Simulation summary

Within r²SCAN, orthorhombic Ga₃Mn₃Mg₄ in Pmna is found to have a V/N of 17.6 Å³/atom.

Within r²SCAN, hexagonal SnCo₃La₃ in P6₃/m is found to have a V/N of 24.9 Å³/atom.

rhombohedral Zn₃Be₂Te₅ in R3m was studied in PET-MAD-S 1.6+D3(BJ) (machine-learned potential), where its V/N equals 25.7 Å³/atom.

Within r²SCAN, monoclinic ordered Mg₀.₈Zn₀.₂O in C2/m is found to have a V/N of 9.4 Å³/atom.